Calculated properties

[DFT (r2SCAN)] Pd₃Pt₂Ag (P4/mmm, no. 123): states at the Fermi level = 1.18 per eV per atom
[DFT (r2SCAN)] LiYbGaF₆ (P3̄1c, no. 163): states at the Fermi level = 0.34 per eV per atom
[r²SCAN+rVV10] Tl₃RhO₃ (P2₁/m, no. 11): states at the Fermi level = 0.049 per eV per atom
[r²SCAN+rVV10] SrCaRu (C2/m): states at the Fermi level = 0.76 per eV per atom
[DFT (r2SCAN)] Li₃CdGa (P2₁/m, no. 11): states at the Fermi level = 0.24 per eV per atom
[DFT (r2SCAN)] RhInGe (P6̄2m, no. 189): states at the Fermi level = 0.39 per eV per atom
[DFT (r2SCAN)] YRhIn2 (Cmcm): states at the Fermi level = 0.55 per eV per atom
[r²SCAN+U+rVV10] K₂AgCuCl₅ (Cmc2₁, no. 36): states at the Fermi level = 0.40 per eV per atom